Calculated properties

r2SCAN gives CdO3P in P-31m a conduction-band density of states effective mass of 0.44 m_0, a smallest principal value of the conduction-band effective mass tensor of 0.35 m_0, an electron effective mass in the heaviest direction of 0.75 m_0, an energy separation to the next conduction band at the CBM of 5.00 eV, a DOS effective mass m_d* for holes of 9.70 m_0 and a smallest principal effective mass of holes of 1.59 m_0. r2SCAN predicts that Li4N4ScTa in P2/m has a conduction-band density of states effective mass of 1.38 m_0, a smallest principal value of the conduction-band effective mass tensor of 0.25 m_0, an electron effective mass in the heaviest direction of 5.48 m_0, an energy separation to the next conduction band at the CBM of 1.50 eV, a DOS effective mass m_d* for holes of 1.01 m_0 and a smallest principal effective mass of holes of 0.36 m_0. r2SCAN predicts that BrCl4Zr in C2 has a conduction-band density of states effective mass of 7.04 m_0, an electron effective mass along the lightest direction (r2SCAN) of 0.45 m_0, an energy separation to the next conduction band at the CBM of 1.14 eV, a DOS effective mass m_d* for holes of 8.12 m_0, a smallest principal effective mass of holes of 3.84 m_0 and a maximum eigenvalue of the hole effective-mass tensor of 46.83 m_0. r2SCAN gives AgAsHg2O4 in Pbam a conduction-band density of states effective mass of 0.30 m_0, a smallest principal value of the conduction-band effective mass tensor of 0.17 m_0, an electron effective mass in the heaviest direction of 0.48 m_0, an energy separation to the next conduction band at the CBM of 1.96 eV, a DOS effective mass m_d* for holes of 0.92 m_0 and a smallest principal effective mass of holes of 0.48 m_0. r2SCAN+rVV10 predicts that Ge3Ir2Se3 in R-3 has a conduction-band density of states effective mass of 0.97 m_0, a smallest principal value of the conduction-band effective mass tensor of 0.32 m_0, an electron effective mass in the heaviest direction of 0.53 m_0, an energy separation to the next conduction band at the CBM of 0.00 eV, a DOS effective mass m_d* for holes of 0.07 m_0 and a smallest principal effective mass of holes of 0.08 m_0. r2SCAN+rVV10 gives ClIn in Cmcm a conduction-band density of states effective mass of 0.64 m_0, a smallest principal value of the conduction-band effective mass tensor of 0.34 m_0, an electron effective mass in the heaviest direction of 0.41 m_0, an energy separation to the next conduction band at the CBM of 1.54 eV, a DOS effective mass m_d* for holes of 0.72 m_0 and a smallest principal effective mass of holes of 0.21 m_0. r2SCAN+rVV10 gives CuSnTaS5 in P21/m a conduction-band density of states effective mass of 1.18 m_0, a smallest principal value of the conduction-band effective mass tensor of 0.22 m_0, an energy separation to the next conduction band at the CBM of 0.09 eV, a DOS effective mass m_d* for holes of 2.84 m_0, a smallest principal effective mass of holes of 0.47 m_0 and an energy separation between the highest and second-highest valence bands at the VBM k-point of 0.26 eV. r2SCAN gives KLi2Sb in Pmmn a conduction-band density of states effective mass of 0.328 m_0, a smallest principal value of the conduction-band effective mass tensor of 0.227 m_0, an electron effective mass in the heaviest direction of 0.442 m_0, an energy separation to the next conduction band at the CBM of 0.56 eV, a DOS effective mass m_d* for holes of 0.951 m_0 and a smallest principal effective mass of holes of 0.195 m_0. r2SCAN+rVV10 gives AsCd4ClSe2 in Pm a conduction-band density of states effective mass of 0.09 m_0, a smallest principal value of the conduction-band effective mass tensor of 0.08 m_0, an electron effective mass in the heaviest direction of 0.14 m_0, an energy separation to the next conduction band at the CBM of 1.61 eV, a DOS effective mass m_d* for holes of 1.09 m_0 and a smallest principal effective mass of holes of 0.19 m_0. r2SCAN gives SnI2 in Pmma a conduction-band density of states effective mass of 0.98 m_0, a smallest principal value of the conduction-band effective mass tensor of 0.08 m_0, an electron effective mass in the heaviest direction of 19.99 m_0, an energy separation to the next conduction band at the CBM of 1.02 eV, a DOS effective mass m_d* for holes of 1.54 m_0 and a smallest principal effective mass of holes of 0.92 m_0. r2SCAN+D4 predicts that LiIBr2 in P42/m has a conduction-band density of states effective mass of 4.37 m_0, a minimum energy separation to the next conduction band for states near the CBM of 0.05 eV, a smallest principal value of the conduction-band effective mass tensor of 0.57 m_0, an electron effective mass in the heaviest direction of 5.31 m_0, an energy separation to the next conduction band at the CBM of 0.13 eV and a DOS effective mass m_d* for holes of 1.53 m_0. r2SCAN+rVV10 gives Ge2Mg2Th in P-3m1 a conduction-band density of states effective mass of 0.70 m_0, a smallest principal value of the conduction-band effective mass tensor of 0.19 m_0, an electron effective mass in the heaviest direction of 0.27 m_0, an energy separation to the next conduction band at the CBM of 1.11 eV, a DOS effective mass m_d* for holes of 1.80 m_0 and a smallest principal effective mass of holes of 0.36 m_0.